Q: What does r2SCAN give for Cs2RbPu3F12 (space group R-3m)?
A: The ΔHf is -3.6 eV atom⁻¹.

Task: estimate the SCAN result for NbInF3 (space group Pm-3m).
Answer: ΔHf -1.8 eV atom⁻¹

Task: estimate the r2SCAN result for BaSn2 (space group Pnma).
Answer: ΔHf -0.7 eV atom⁻¹

Q: What does r2SCAN give for AgZn2InS4 (space group I-42m)?
A: The ΔHf is -0.8 eV atom⁻¹.

Q: What does optB88-vdW give for BaPdSi3 (space group I4mm)?
A: The ΔHf is -0.5 eV atom⁻¹.

Q: What does LDA give for SrMgIn2 (space group Fm-3m)?
A: The ΔHf is -0.4 eV atom⁻¹.

Q: What does r2SCAN give for a random mixed crystal of Cu2Cd0.25Zn0.75GeSe4 (space group I-42m)?
A: The ΔHf is -0.4 eV atom⁻¹.

Q: What does MS2 give for TaO2 (tantalum dioxide) (space group Fm-3m) (remark: doubtful: it includes the strain energy of another functional's geometry)?
A: The ΔHf is -2.3 eV atom⁻¹.

Q: What does LDA give for C10H4Cl2N4Te4 (space group P2_1/c) (remark: doubtful: it includes the strain energy of another functional's geometry)?
A: The ΔHf is 0.1 eV atom⁻¹.

Q: What does PET-OMat-S (machine-learned potential) give for Cu2Se3 (space group R-3m) (remark: doubtful: it includes the strain energy of another functional's geometry)?
A: The ΔHf is 0.0 eV atom⁻¹.

Q: What does r2SCAN give for BiSc6Se5 (space group C2/m)?
A: The ΔHf is -1.6 eV atom⁻¹.

Q: What does r2SCAN+rVV10 give for ZnBe2Te3 (space group P6_3/mmc)?
A: The ΔHf is -0.3 eV atom⁻¹.

Q: What does r2SCAN give for CuTaF6 (space group I4/m)?
A: The ΔHf is -2.9 eV atom⁻¹.

Task: estimate the r2SCAN result for TiPtCu (space group I4mm).
Answer: ΔHf -0.7 eV atom⁻¹

Task: estimate the r2SCAN result for Sc3ZrCo (space group C2/m).
Answer: ΔHf 0.0 eV atom⁻¹

Task: estimate the MACE-MPA-0 (machine-learned potential) result for CaBiSbTiO6 (space group R3).
Answer: ΔHf -2.3 eV atom⁻¹

Task: estimate the HSE06 result for Sc6Sn2O (space group P-3m1) (remark: doubtful: it includes the strain energy of another functional's geometry).
Answer: ΔHf -1.1 eV atom⁻¹

Task: estimate the r2SCAN result for Pd9In2Bi (space group P4/mmm).
Answer: ΔHf -0.4 eV atom⁻¹

Task: estimate the r2SCAN result for Ca3Cu2Sn4 (space group C2/m).
Answer: ΔHf -0.5 eV atom⁻¹

Task: estimate the r2SCAN result for Ca4GaSi3 (space group Pmm2).
Answer: ΔHf -0.6 eV atom⁻¹

Q: What does LDA give for CuAgAl2S3Te (space group Pm) (remark: doubtful: it includes the strain energy of another functional's geometry)?
A: The ΔHf is -0.6 eV atom⁻¹.

Q: What does r2SCAN+rVV10 give for RbKZn2Cl6 (space group C2/c)?
A: The ΔHf is -1.8 eV atom⁻¹.

Q: What does r2SCAN+rVV10 give for Rb2EuCl5 (space group Pnma)?
A: The ΔHf is -2.4 eV atom⁻¹.

Task: estimate the r2SCAN result for orthopyroxene-type manganese metagermanate.
Answer: ΔHf -1.9 eV atom⁻¹